First-principles data

Formula; Symmetry; System; Method; Remark; Result
Ag2MgF4; Cmmm; -; r²SCAN; -; "hole mass (along a) 0.77 m_e; hole mass (along c) 1.8 m_e"
Ba2Ir2Si2B; C2/m; -; r²SCAN; -; "reflectance (450 nm) 37 %; reflectance (550 nm) 35 %; reflectance (633 nm) 39 %; reflectance (650 nm) 39 %"
cubic CdSe(110)/CaPtO3(110) junction; -; -; r²SCAN+rVV10; -; "work of separation 1.08 J/m²; shortest distance across 2.12 Å; interface dipole -0.51 eV"
Na2InAcF8; P2/m; -; r²SCAN; -; "mean Bader basin volume (Na) 8.5 Å³; mean Bader basin volume (In) 11.3 Å³; mean Bader basin volume (Ac) 21.0 Å³; mean Bader basin volume (F) 15.2 Å³"
SnGeF4; Aem2; -; derived from HSE06, and from the study of self-trapping (r²SCAN+rVV10, with the carrier's self-interaction removed), with any spin-orbit correction; -; calculated band gap, with any spin-orbit shift, less the depth of the self-trapped hole's level 1.97 eV
BaZr0.905Sn0.095O3; Pm-3m; randomly mixed alloy; r²SCAN; -; "mixing energy -4.9 meV/atom; interaction parameter -0.285 eV per shared site; density 6.27 g/cm³; volume above Vegard's law 0.0 %"
Y2MgSe4; Pnma; -; r²SCAN+rVV10; -; "field gradient Vzz (Mg) -0.63 ×10²¹ V/m²; field gradient's asymmetry (Mg) 0.55; quadrupole coupling size (Mg) 3.03 MHz; highest NQR line (Mg) 0.863 MHz"
Cu2Fe3Sn(PO4)6; P1; -; HSE; -; "sizes of the largest moments within atomic spheres (Fe) 4.04 μB; sizes of the largest moments within atomic spheres (Cu) 0.92 μB; sizes of the largest moments within atomic spheres (O) 0.12 μB"
TiTeSe; P21/m; -; HSE; -; calculated band gap 0.0 eV
Hg3NbF6; P-31m; -; r²SCAN+rVV10; -; "mean Bader basin volume (Hg) 22.7 Å³; mean Bader basin volume (Nb) 8.5 Å³; mean Bader basin volume (F) 14.5 Å³"
V3Ru; Cmcm; -; r²SCAN; -; "electrons per atom (filled shells, V 3d) 3.9; band centre from the Fermi level (filled shells, V 3d) -1.81 eV; electrons per atom (filled shells, Ru 4d) 7.3; band centre from the Fermi level (filled shells, Ru 4d) -3.32 eV"
KCrP4O12; C2/m; -; r²SCAN+U; -; net moment 0.2 μB/atom
Cs4Y3NpTe8; R-3m; -; r²SCAN+rVV10; -; "effective density of valence states at 300 K 1.2e+19 per cm³; distance to the next valence band of its spin 0.16 eV; distance to the valence top of the other spin 0.64 eV"
Pb3ZnS3Se; P3m1; -; GGA-PBEsol; -; energy of formation -0.4 eV/atom
bulk 2H-MoS2; -; Na diffusing interstitially, q=+1; HSE; r2SCAN's barrier changed by -0.16 eV from the smaller supercell to the larger, so it may not be converged in the cell's size; migration barrier (within the (0 0 1) plane) 1.07 eV
Zr6PdTe2; P31m; neutral Pd-on-Zr antisite (PdZr) (12-fold site), 27 atoms per supercell; optB88-vdW; -; density of states within about 0.4 eV of the Fermi level 0.748 states/eV per atom